When CdTe is calculated with PET-MAD-S 1.6 (machine-learned potential), the unit cell volume (8 atoms) is 281.6 Å³.
We ran r2SCAN on orthorhombic Ca2PF in Pmmn and found that its volume of the conventional unit cell (8 atoms) is 169.3 Å³.
We ran rVV10 on HfS2 in R-3m and found that its unit-cell volume (hexagonal axes) is 209.1 Å³ and its number of formula units Z is 3.
We ran PBEsol on monoclinic Cs2Na2Mg3CdSb4 in Cm and found that its cell volume is 758.7 Å³ and its number of atoms in the cell is 24.
We ran r2SCAN on Mg3Be4CdH16 in P-4 and found that its unit cell volume is 258.0 Å³, its number of formula units Z is 1 and its volume per atom is 10.75 Å³.
We ran SevenNet-l3i5 (machine-learned potential) on cubic KCaCl3 and found that its unit cell volume (Z = 1) is 158.0 Å³.
We ran vdW-DF2 on rhombohedral HTaO3 in R-3c and found that its unit cell volume (hexagonal axes) is 286.0 Å³, its number of atoms in the cell is 30 and its volume per atom is 9.534 Å³.
When orthorhombic Fe2HfSi in Cmcm is calculated with r2SCAN, the volume of the unit cell is 226.1 Å³, the number of atoms in the cell is 16 and the volume per atom is 14.13 Å³.
When rhombohedral Li4RaSb2 in R-3m is calculated with revTPSS, the volume of the conventional unit cell (hexagonal axes, 21 atoms) is 537.1 Å³.
When cubic SrTiO3 is calculated with vdW-DF-C09, the unit cell volume (5 atoms) is 59.28 Å³.
We ran WC on Ag2In2GeO6 in C2/m and found that its unit cell volume is 318.9 Å³ and its number of formula units Z is 2.
We ran r2SCAN on tetragonal Pd7Au5 in P-4m2 and found that its conventional cell volume (Z = 1) is 191.5 Å³.